Calculated properties

1. FeCu2 in Fmmm: MACE-MPA-0 (machine-learned potential) (remark: not the ground state) cell volume V (12 atoms) 143.8 Å³
2. BaOs2O6 in Amm2: DFT-r2SCAN unit-cell volume (18 atoms) 248.2 Å³, volume per atom 13.79 Å³
3. MnNiRh3Ga3 in R-3m: DFT-PBE cell volume (hexagonal axes) 326.9 Å³, number of formula units Z 3
4. RuIrSi$_{2}$ in P4/mmm: DFT-PBEsol unit cell volume (Z = 1) 51.14 Å³, volume per atom 12.79 Å³